Ba$_{8}$V$_{7}$O$_{22}$ (barium vanadium oxide) (#166) | r2SCAN meta-GGA | crystal density: 5.42 g/cm3 | decomposition energy ΔE$_{d}$ (compound minus competing phases): 0 meV/atom | atomization energy per atom: 6.05 eV per atom